Compound	Space group	Theory	Unit cell volume (40 atoms) [Å³]
Na$_{3}$O$_{12}$SrTa$_{4}$	Im$\bar{3}$, no. 204	DFT (r2SCAN)	483.2